SCAN+rVV10 predicts that HfTa6Nb2 [P-3m1] has a volume of the unit cell (Z = 1) of 160.7 Å³.